## WGeSi [C2/m]
SCAN results
computed E_g: 0.00 eV

## Rb2AcBiS4 [P2/m], 6 GPa
HSE06 hybrid DFT results
computed E_g: 2.70 eV

## BaAgSb [P63/mmc]
HSE06 hybrid DFT results
computed E_g: 0.50 eV

## ScNi2Sb2 [P4/nmm]
r2SCAN meta-GGA results
computed E_g: 0.00 eV